Simulation summary

IrLaP2Ru in P4/nmm, no. 129, ruthenium-99 Mössbauer spectra
functional: DFT-r2SCAN
isomer shift against Ru metal (Ru): -0.48 mm/s
quadrupole coupling (Ru): 0.01 mm/s
field gradient Vzz (Ru): 0.188 ×10²¹ V/m²
field gradient's asymmetry (Ru): 0.00

Ta3RuRh2 in Imma, 99Ru Mössbauer spectrum
functional: DFT-r2SCAN
isomer shift against Ru metal (Ru): 0.07 mm/s
quadrupole coupling (Ru): 0.03 mm/s
field gradient Vzz (Ru): 0.33 ×10²¹ V/m²
field gradient's asymmetry (Ru): 0.97

Ca2RuZn3 in R-3m, no. 166, ruthenium-99 Mössbauer spectra
functional: DFT-r2SCAN
isomer shift against Ru metal (Ru): -0.36 mm/s
quadrupole coupling (Ru): -0.27 mm/s
field gradient Vzz (Ru): -3.55 ×10²¹ V/m²
field gradient's asymmetry (Ru): 0.00

C18La11Ru3 in R-3, no. 148, ruthenium-99 Mössbauer spectra
functional: DFT-r2SCAN
isomer shift against Ru metal (Ru): 0.06 mm/s
quadrupole coupling (Ru): 1.14 mm/s
field gradient Vzz (Ru): 14.7 ×10²¹ V/m²
field gradient's asymmetry (Ru): 0.26

LaP4Ru4 in P4/mmm, no. 123, ruthenium-99 Mössbauer spectra
functional: DFT-r2SCAN
isomer shift against Ru metal (Ru): -0.39 mm/s
quadrupole coupling (Ru): 0.48 mm/s
field gradient Vzz (Ru): 6.21 ×10²¹ V/m²
field gradient's asymmetry (Ru): 0.32

Y4Ru3 in I-43m, 99Ru Mössbauer spectrum
functional: DFT-r2SCAN
isomer shift against Ru metal (Ru): -0.08 mm/s
quadrupole coupling (Ru): 0.69 mm/s
field gradient Vzz (Ru): 8.93 ×10²¹ V/m²
field gradient's asymmetry (Ru): 0.00

HfRuTi4 in C2/m, no. 12, ruthenium-99 Mössbauer spectra
functional: DFT-r2SCAN
isomer shift against Ru metal (Ru): 0.18 mm/s
quadrupole coupling (Ru): 0.37 mm/s
field gradient Vzz (Ru): 4.83 ×10²¹ V/m²
field gradient's asymmetry (Ru): 0.82

Ru3Ta in Pm-3m, no. 221, ruthenium-99 Mössbauer spectra
functional: DFT-r2SCAN
isomer shift against Ru metal (Ru): 0.04 mm/s
quadrupole coupling (Ru): -0.01 mm/s
field gradient Vzz (Ru): -0.165 ×10²¹ V/m²
field gradient's asymmetry (Ru): 0.00

CGaRuY2 in P4/mmm, no. 123, ruthenium-99 Mössbauer spectra
functional: DFT-r2SCAN
isomer shift against Ru metal (Ru): -0.12 mm/s
quadrupole coupling (Ru): -1.82 mm/s
field gradient Vzz (Ru): -23.5 ×10²¹ V/m²
field gradient's asymmetry (Ru): 0.00

Sr2Ru2Ga3 in C2/m, 99Ru Mössbauer spectrum
functional: DFT-r2SCAN
isomer shift against Ru metal (Ru): -0.32 mm/s
quadrupole coupling (Ru): -0.81 mm/s
field gradient Vzz (Ru): -10.5 ×10²¹ V/m²
field gradient's asymmetry (Ru): 0.63

Al12RuY4 in Im-3m, no. 229, ruthenium-99 Mössbauer spectra
functional: DFT-r2SCAN
isomer shift against Ru metal (Ru): -0.34 mm/s
quadrupole coupling (Ru): 0.00 mm/s

Ga2RuSc2 in C2/m, no. 12, ruthenium-99 Mössbauer spectra
functional: DFT-r2SCAN
isomer shift against Ru metal (Ru): -0.18 mm/s
quadrupole coupling (Ru): -0.68 mm/s
field gradient Vzz (Ru): -8.72 ×10²¹ V/m²
field gradient's asymmetry (Ru): 0.61

CuRhRuSi in F-43m, no. 216, ruthenium-99 Mössbauer spectra
functional: DFT-r2SCAN
isomer shift against Ru metal (Ru): -0.50 mm/s
quadrupole coupling (Ru): 0.00 mm/s

Bi2NiO6Ru in P21/c, no. 14, ruthenium-99 Mössbauer spectra
functional: DFT-r2SCAN
isomer shift against Ru metal (Ru): -0.31 mm/s
quadrupole coupling (Ru): 0.73 mm/s
field gradient Vzz (Ru): 9.43 ×10²¹ V/m²
field gradient's asymmetry (Ru): 0.16

CaO6Ra2Ru in Fm-3m, no. 225, ruthenium-99 Mössbauer spectra
functional: DFT-r2SCAN
isomer shift against Ru metal (Ru): 0.31 mm/s
quadrupole coupling (Ru): -0.49 mm/s
field gradient Vzz (Ru): -6.38 ×10²¹ V/m²
field gradient's asymmetry (Ru): 0.00

In5La9Ru4 in I4/mmm, no. 139, ruthenium-99 Mössbauer spectra
functional: DFT-r2SCAN
isomer shift against Ru metal (Ru): -0.18 mm/s
quadrupole coupling (Ru): 1.63 mm/s
field gradient Vzz (Ru): 21.0 ×10²¹ V/m²
field gradient's asymmetry (Ru): 0.09